Crystal	Symmetry	Method	Formation enthalpy [eV per atom]
NbS4Tc	Pm	r²SCAN+rVV10	-1.05
O2Sc2Se	P63/mmc	r2SCAN	-3.23